Computed values

formula  space group  measured  method  remark  ΔHf [eV/atom]
Li2BeSnTe4  I-4  -  PBEsol  -  -0.5
Y4AsP3  Cmmm  -  r2SCAN  -  -1.9
Gd2CrN2  I4/mmm  -  r2SCAN  -  -1.3
TaMo2C2  Cmc21  -  r2SCAN  -  -0.3
B15PN16  Cmc21  -  HSE06+D3  -  -1.3
TaW2N5  Pca21  -  r2SCAN  -  -0.7
Pd7Ga3  C2/m  -  r2SCAN  -  -0.6
YCu2Ga2  P4/nmm  -  r²SCAN+SOC  -  -0.5
SrMg2As2O8  R-3  -  SevenNet-l3i5 (machine-learned potential)  -  -2.1
AgLaPt2Al2  P-3m1  -  SCAN+rVV10  -  -1.1
PbCu2Se2S  Cmc21  -  r2SCAN  -  -0.3
Ca5As4P4  C2/m  -  r²SCAN-L  doubtful: it includes the strain energy of another functional's geometry  -1.0
Dy(IO3)3  P21/c  Dy(IO3)3 (phase not stated): formation enthalpy = -1377 kJ/mol (298.15 K)  r2SCAN  -  -1.1
MnCu5Sb  P4/mmm  -  MACE-MPA-0 (machine-learned potential)  -  0.1
Fe5Si  Cmmm  -  r2SCAN  -  -0.1
LaNi4In6  I-42m  -  r2SCAN  -  -0.4
Zn3O2(CO3)  P2/m  -  r²SCAN+rVV10  -  -1.6
CoPaTe2  P1  -  r²SCAN+rVV10  -  -0.7
Ba3Pb5  Cmcm  -  PET-OMat-S (machine-learned potential)  -  -0.5
Sc6Ni18Ge11  Immm  -  r2SCAN  -  -0.6
CdNi2TeO6  R3  -  r²SCAN+U  -  -1.3
K23Bi9O24  Cm  -  r²SCAN+rVV10  -  -1.5
KB5O7(OH)2  P21/c  -  r2SCAN  -  -2.3
yttrium orthoaluminate  Pnma  formation enthalpy = -1813.4 kJ/mol (perovskite, 298 K)  HSE06  -  -3.5
BaRhO6I  P312  -  r²SCAN+D3(BJ)  -  -1.4
distrontium iridium tetroxide  I4/mmm  -  LAK  doubtful: it includes the strain energy of another functional's geometry  -2.2
Co2Pt2Ni7  C2/m  -  PBEsol  -  0.0
Sc4CS2  Cmmm  -  r2SCAN  -  -1.5
Ca4NiGa3  Pmm2  -  r²SCAN+rVV10  -  -0.4
Na2Cu2ThS4  C2/m  -  r2SCAN  -  -1.3
SmAg2Si2  I4/mmm  -  r2SCAN  -  -0.5
Am2O2Cl  P-3m1  -  r2SCAN  -  -3.0